DFT results

GGA-PBEsol gives monoclinic CdCu₅O₆ (#8) a conventional cell volume (Z = 2) of 280.0 Å³ and a volume per atom of 11.66 Å³.

r²SCAN predicts that tetragonal In₅CoPr (#123) has a unit cell volume (7 atoms) of 160.4 Å³ and a volume per atom of 22.92 Å³.

r2SCAN+rVV10 predicts that orthorhombic Eu₂CaAs₄ (#43) has a cell volume V (Z = 8) of 1410 Å³.

r²SCAN predicts that hexagonal perovskite Ru₂DyBa₃O₉ has a unit-cell volume (Z = 2) of 437.7 Å³.

vdW-DF3-opt1 predicts that tetragonal SrGe₂Bi (#123) has a volume of the unit cell of 100.1 Å³, a number of atoms in the cell of 4 and a volume per atom of 25.02 Å³.

r2SCAN+rVV10 gives trigonal TiNb₂Pb₃O₉ (#164) a volume of the conventional unit cell of 193.2 Å³, a number of atoms in the cell of 15 and a volume per atom of 12.88 Å³.

GGA-PBEsol predicts that rhombohedral Zn₄SnO₅ (#160) has a unit-cell volume (hexagonal axes, Z = 3) of 385.3 Å³.

PET-MAD-S 1.6 (machine-learned potential) predicts that triclinic Zn₂Ag₅ (#2) has a unit cell volume (Z = 1) of 114.9 Å³.